First-principles data

Task: estimate the r2SCAN+rVV10 result for the LaSn3(111) (Pm-3m)/CuScS2(11-20) (P3m1) interface (remark: this method failed a lab check: work of separation).
Answer: ideal work of separation (W_sep) 0.86 J/m²

Q: What does r2SCAN+rVV10 give for the Mg(0001) (P63/mmc)/TaRu(110) (P4/mmm) interface?
A: The ideal work of separation (W_sep) is 2.73 J/m², the minimum interfacial distance is 2.61 Å and the ΔΦ (Mg relative to TaRu) is -0.896 eV.

Q: What does r2SCAN+rVV10 give for the TiAl3(001) (I4/mmm)/BiFeO3(11-20) (R3c) interface (remark: this method failed a lab check: work of separation)?
A: The ideal work of separation (W_sep) is 3.03 J/m².

Q: What does r2SCAN+rVV10 give for the CaCl2(110) (Pnnm)/KErS2(10-14) (R-3m) interface?
A: The ideal work of separation (W_sep) is 0.589 J/m², the minimum interfacial distance is 2.84 Å and the dipole-induced potential shift at the interface is 1.83 eV.